Computed values

We ran r2SCAN+U shifted to the HSE06 gap on NaUI4Br2 (No. 5) and found that its theoretical absorption onset relative to the band gap is 0.06 eV, its direct-transition absorption onset at α = 10 × 10⁴ cm⁻¹ is 2.13 eV, its 589 nm absorption coefficient due to k-conserving transitions is 7.2 per μm and its photovoltaic efficiency limit of a 0.5 μm film from direct optical transitions is 21.7 %. We ran r2SCAN+rVV10 shifted to the HSE06 gap on BaErAgTe3 (No. 63) (remark: 4f levels left out) and found that its theoretical absorption onset relative to the band gap is 0.43 eV, its direct-transition absorption onset at α = 10 × 10⁴ cm⁻¹ is 2.99 eV, its 589 nm absorption coefficient due to k-conserving transitions is 1.4 per μm and its photovoltaic efficiency limit of a 0.5 μm film from direct optical transitions is 17.0 %.